Calculated properties

AgAs$_2$Ga$_3$Se$_2$ in P$\bar{4}$m2, No. 115
functional: phonons at Γ and the response to a field (r2SCAN)
static relative permittivity supplied to AMSET: 12.5
effective energy of the polar optical phonons: 26 meV

AgScSe2 in P3m1, temperature: 300, bands: hse06, carriers: electrons, doping: 19
functional: phonons at Γ and the response to a field (r2SCAN)
static relative permittivity supplied to AMSET: 18.1
effective energy of the polar optical phonons: 30 meV